Formula & Symmetry & Case & Method & Remark & Result \\
\hline
Cs3Ag2AcF9 & P-3m1 & - & r2SCAN & - & principal EFG component V_zz at the Ag site -0.59 ×10²¹ V/m²; silver electric field gradient (EFG) asymmetry parameter 0.00; principal EFG component V_zz at the Ac site -22.4 ×10²¹ V/m²; actinium electric field gradient (EFG) asymmetry parameter 0.00 \\
Sr2RhSbO6 & P21/c & Rh on Sb's site, in the growth that favours it most & r²SCAN with HSE06 band edges & further charges may be stable & E_f(q = -1, E_F = E_VBM) 1.74 eV; E_f(q = -2, E_F = E_VBM) 3.54 eV \\